Simulation summary

compound	space group	system	method	E_vac − E_F [eV]
SmAuSn (10-12)	P63mc	terminated by Sn over Sm2Au	r2SCAN meta-GGA	4.01
MnIr3 (0001)	P63/mmc	-	r2SCAN meta-GGA	5.13